Q: What does WC give for PbWO4 [I41/amd]?
A: The unit-cell volume is 410.7 Å³, the number of atoms in the cell is 24 and the volume per atom is 17.11 Å³.

Q: What does r²SCAN give for In4N2PBi [P3m1]?
A: The unit-cell volume is 181.8 Å³ and the number of atoms in the cell is 8.

Q: What does r2SCAN+rVV10 give for Ba2CdO2Br2 [C2/m]?
A: The unit cell volume is 356.0 Å³, the number of atoms in the cell is 14 and the volume per atom is 25.43 Å³.

Q: What does r²SCAN give for Cs2SnIrO6 [P-3m1]?
A: The conventional cell volume is 197.1 Å³, the number of atoms in the cell is 10 and the volume per atom is 19.71 Å³.